First-principles data

Task: estimate the r2SCAN+rVV10 result for C10H14CrN2NaO8 [C2/c].
Answer: second-order elastic constant C11 47.9 GPa, second-order elastic constant C12 8.5 GPa, second-order elastic constant C13 15.9 GPa, second-order elastic constant C22 29.1 GPa, second-order elastic constant C23 17.8 GPa and second-order elastic constant C33 43.9 GPa

Task: estimate the r2SCAN meta-GGA result for tetragonal Ca₃Pt₂Ag [P4/mmm, #123].
Answer: second-order elastic constant C11 99.8 GPa, second-order elastic constant C12 47.3 GPa, second-order elastic constant C13 44.8 GPa, second-order elastic constant C33 83.1 GPa, second-order elastic constant C44 31.7 GPa and second-order elastic constant C66 31.5 GPa

Q: What does r2SCAN meta-GGA give for monoclinic Zr₂S₃ [C2/m, #12]?
A: The second-order elastic constant C46 is 16.3 GPa.

Q: What does r2SCAN+rVV10 give for monoclinic Tl₂PbZrS₄ [C2/c, #15]?
A: The second-order elastic constant C46 is 11.1 GPa.

Q: What does r2SCAN+rVV10 give for tetragonal AgSn₄Se₅ [I4/m, #87]?
A: The second-order elastic constant C16 is 10.4 GPa.

Q: What does r2SCAN meta-GGA give for tetragonal PdCu₂ [I4/mmm, #139]?
A: The second-order elastic constant C11 is 186 GPa, the second-order elastic constant C12 is 156 GPa, the second-order elastic constant C13 is 167 GPa, the second-order elastic constant C33 is 185 GPa, the second-order elastic constant C44 is 105 GPa and the second-order elastic constant C66 is 107 GPa.

Task: estimate the r2SCAN meta-GGA result for orthorhombic Pd₃Pt₂Al [Cmmm, #65].
Answer: second-order elastic constant C44 90.8 GPa, second-order elastic constant C55 91.2 GPa and second-order elastic constant C66 91.9 GPa

Q: What does r2SCAN meta-GGA give for monoclinic W₂As₃ [C2/m, #12]?
A: The second-order elastic constant C11 is 218 GPa, the second-order elastic constant C12 is 112 GPa, the second-order elastic constant C13 is 70.8 GPa, the second-order elastic constant C22 is 215 GPa, the second-order elastic constant C23 is 90.5 GPa and the second-order elastic constant C33 is 333 GPa.